First-principles data

1. Co5Nb (space group Cmmm): r2SCAN meta-GGA cell volume V 140.4 Å³, number of formula units Z 2
2. GaAu4Cu (space group Cmmm): r2SCAN meta-GGA unit cell volume (12 atoms) 193.4 Å³, volume per atom 16.12 Å³
3. UIrAl (space group P-62m): DFT (PBEsol) cell volume V (Z = 3) 163.2 Å³, volume per atom 18.13 Å³
4. Sc4MgIr3 (space group R-3m): r2SCAN meta-GGA unit cell volume (hexagonal axes, Z = 3) 418.8 Å³, volume per atom 17.45 Å³
5. LiPb2Cl5 (space group P1): DFT (PBEsol) unit cell volume 229.8 Å³, number of formula units Z 1
6. Cu3AgRh2 (space group Pm): DFT (PBEsol) unit-cell volume (6 atoms) 78.85 Å³, volume per atom 13.14 Å³
7. Rh6Nb7 (space group R-3m): SevenNet-0 (machine-learned potential) volume of the conventional unit cell (hexagonal axes, Z = 3) 643.5 Å³
8. In3AlZn2O8 (space group R-3m): r2SCAN+D4 unit cell volume (hexagonal axes, 42 atoms) 495.5 Å³
9. GaAsO4 (space group P-42_1m): r2SCAN+rVV10 volume of the conventional unit cell 112.9 Å³, number of atoms in the cell 12
10. Cu3Fe2 (space group I4/mmm): EAM (force field) conventional cell volume (10 atoms) 119.4 Å³, volume per atom 11.94 Å³
11. ScSbGe2Te2 (space group P4mm): DFT (PBEsol) unit cell volume (6 atoms) 138.9 Å³
12. olivine-type Cd2GeO4 (space group Pnma): revPBE+D3 volume of the conventional unit cell 393.1 Å³, number of atoms in the cell 28